DFT-HSE06 predicts that barium cerium manganese sulfide (Ba₃CeMnS₆) [R3̄c] has a calculated least direct gap of 1.11 eV.